r2SCAN+rVV10 with HSE06 band edges gives a film of PtCoO2 (0001) on trigonal SiO2 (01-11) (remark: this method failed a lab check: a barrier's change between two metals on one substrate) a barrier height ΦBn of 3.51 eV and a barrier height ΦBp of 4.36 eV.